Calculated properties

Crystal  Symmetry  Functional  Result
NaLaTiO4  Ama2  r2SCAN meta-GGA  unit cell volume 400.4 Å³; number of atoms in the cell 28; volume per atom 14.30 Å³
Nb<sub>4</sub>NiSn<sub>2</sub>Si  I4/mcm, no. 140  r2SCAN meta-GGA  unit cell volume (32 atoms) 548.8 Å³
LaYAl<sub>2</sub>O<sub>6</sub>  Imm2, no. 44  r2SCAN meta-GGA  unit cell volume 210.7 Å³; number of formula units Z 2
W2AlC  P63/mmc  optB88-vdW  unit cell volume (8 atoms) 106.7 Å³
Zr<sub>2</sub>AgCd  P4/mmm, no. 123  AM05  unit cell volume (4 atoms) 78.68 Å³
β-pyrochlore RbOs<sub>2</sub>O<sub>6</sub>  -  PET-OMat-S (machine-learned potential)  unit cell volume 1078 Å³; number of formula units Z 8
Mg3ZnIn4As4Se4  R3m  HSE06 hybrid DFT  unit cell volume (hexagonal axes, 48 atoms) 1305 Å³
K2NaIrH6  Fm-3m  r2SCAN meta-GGA  unit cell volume 516.0 Å³; number of atoms in the cell 40
calcium thioaluminate (CaAl<sub>2</sub>S<sub>4</sub>)  I422, no. 97  MS2  unit cell volume (Z = 2) 306.0 Å³
ordered W<sub>0.75</sub>Mo<sub>0.25</sub>C  P-6m2, no. 187  DFT (PBEsol)  unit cell volume 82.08 Å³; number of atoms in the cell 8
ordered In<sub>0.5</sub>Ga<sub>0.5</sub>P  Cm, no. 8  DFT (PBEsol)  unit cell volume (24 atoms) 541.8 Å³
TiTaNb  I4mm, no. 107  AM05  unit cell volume (Z = 2) 103.4 Å³; volume per atom 17.23 Å³
magnesium thioaluminate (MgAl<sub>2</sub>S<sub>4</sub>)  R-3m, no. 166  r²SCAN+rVV10  unit cell volume (hexagonal axes) 430.9 Å³; number of formula units Z 3
Ti<sub>2</sub>CrN<sub>3</sub>  Immm, no. 71  DFT (PBEsol)  unit cell volume 108.5 Å³; number of formula units Z 2
C49-titanium disilicide  -  MACE-MPA-0 (machine-learned potential)  unit cell volume 171.7 Å³; number of atoms in the cell 12; volume per atom 14.31 Å³
Nb<sub>5</sub>As<sub>3</sub>  Pnma, no. 62  r2SCAN meta-GGA  unit cell volume (Z = 8) 1092 Å³
La<sub>2</sub>TeF<sub>4</sub>  R-3m, no. 166  r2SCAN meta-GGA  unit cell volume (hexagonal axes, Z = 3) 380.1 Å³; volume per atom 18.10 Å³
YAcS<sub>3</sub>  Pnma, no. 62  r²SCAN+rVV10  unit cell volume 524.2 Å³; number of formula units Z 4; volume per atom 26.21 Å³
InGa<sub>5</sub>N<sub>6</sub>  P3m1, no. 156  r2SCAN meta-GGA  unit cell volume 145.2 Å³; number of atoms in the cell 12
RuCuAl<sub>2</sub>  P4/mmm, no. 123  r2SCAN meta-GGA  unit cell volume 52.48 Å³; number of formula units Z 1
WReTe<sub>4</sub>  R3m, no. 160  DFT-LDA  unit cell volume (hexagonal axes) 442.8 Å³; number of atoms in the cell 18
HfPdCuGa  F-43m, no. 216  MACE-MPA-0 (machine-learned potential)  unit cell volume (Z = 4) 253.2 Å³
CeIr<sub>2</sub>P<sub>2</sub>  P4/nmm, no. 129  r2SCAN meta-GGA  unit cell volume 165.3 Å³; number of formula units Z 2; volume per atom 16.53 Å³
Al<sub>2</sub>SeS  R3m, no. 160  PBEsol+D3(BJ)  unit cell volume (hexagonal axes) 263.2 Å³; number of formula units Z 3